First-principles data

Within r2SCAN+rVV10, amorphous Sn–Ge–Te (5 at.% Sn, 36 at.% Ge and 59 at.% Te) (remark: a learned potential made the glass; this method failed its lab check; its conductivities tend to be low) is found to have an Allen–Feldman thermal conductivity κAF at T = 600 K of 0.160 W/(m K).
Ir5Rh3 (P4/mmm) was studied in LDA, where its calculated band gap equals 0.00 eV.
Y4Rh3 (I-43d) was studied in r2SCAN, where its bulk elastic modulus equals 87 GPa.
Within G0W0@r2SCAN, SnP2S6 (R3) is found to have a calculated minimum direct gap minus fundamental gap from G0W0, excluding exciton binding of 0.29 eV.
BaB2GeO6 (R-3) was studied in PBEsol (remark: doubtful), where its orientationally averaged effective hole mass (harmonic average) equals 2.311 m_0.
The C 1s core level of cadmium cyanamide (R-3m) (reference: graphite, in space group 194) was studied in r2SCAN, where its EB referred to the valence-band maximum (VBM) equals 285.50 eV, its core-level shift equals 1.10 eV, its ΔBE (initial-state contribution) equals 0.20 eV and its core-level shift due to final-state effects equals 0.89 eV.
Within r2SCAN, LaZn2Si2 (P4/nmm) is found to have a shortest Zn–Si distance of 2.42 Å and a shortest La–Si distance of 3.27 Å.
Ba5SrS3I6 (Cm) was studied in HSE06+D3, where its volume per atom equals 42.4 Å^3/atom.